With r2SCAN+rVV10, we obtain for V2CSe2 (#164) a calculated E_gap of 0.00 eV.